When ZrSiS (P4/nmm) is measured, the density is 4.96 g/cm³ (tetragonal, calculated from X-ray cell). With r2SCAN, we obtain for ZrSiS (zirconium silicon sulfide) [No. 129] a density of 4.90 g/cm³, an energy above competing phases of -101 meV/atom, a cohesive energy of 5.79 eV/atom and a states at Fermi level of 0.12 per eV per atom.
With r2SCAN, we obtain for Al5Co [No. 10] a density of states within about 0.2 eV of the Fermi level of 0.325 states/eV per atom, a shear modulus (Hill average) of 70.77 GPa, a Young's modulus (Hill average) of 177.2 GPa, a Drude plasma energy (mean over directions) of 5.184 eV, a resistivity times mean free path, ρλ (mean over directions) of 14.66 10⁻¹⁶ Ω m² and a Poisson's ratio (Hill average) of 0.252.
With r²SCAN, from the optical spectrum, we obtain for PtAu3Al8 [Pm-3m] a plasma energy of the free electrons of 7.45 eV.
With r2SCAN, we obtain for Mn2O6Pt [No. 12] (remark: the magnetic order is undecided) a magnetic moment of 0.0 μB per atom.
As measured, unstrained GaP (F-43m) has a hole mass of 0.5 m_e (298 K). With PBEsol, we obtain for GaP (gallium monophosphide) (+1.5% (001) biaxial strain, out-of-plane dimension fixed) a hole mass (harmonic mean over directions) of 0.190 m_e, an energy relative to the unstrained cell of 5.193 meV/atom and a mean in-plane stress, positive in tension of 2.727 GPa.
Calculations on As3Cd2I [No. 15] with r²SCAN+rVV10 yield a density of 5.99 g/cm³, an energy above competing phases of -17 meV/atom and a cohesive energy of 2.51 eV/atom.
With r2SCAN, we obtain for BaBiO6SrTa [No. 4] an electron mass in the lightest direction of 0.59 mₑ, an electron mass in the heaviest direction of 1.65 mₑ, a density-of-states mass of the electrons of 1.04 mₑ, an electrons' distance to the next band at their edge of 0.20 eV, an electrons' least distance to the next band, among the states near their edge of 0.15 eV and a distance from the electrons' edge to the other spin's of 0.00 eV.
With r²SCAN+rVV10 with independent particles and HSE06's gap, where absorption reaches 1 per μm, we obtain for K2P3 [Fmmm] a photon energy at which absorption reaches 1 per μm of 1.69 eV.